Computed values

Within r²SCAN with spin–orbit coupling, Co2FeNi (space group No. 123) is found to have a μ₀M_spin of 1.88 T. CoMg3Rh2Sn3 (space group No. 189) was studied in r²SCAN with spin–orbit coupling, where its μ₀M_spin equals 0.06 T.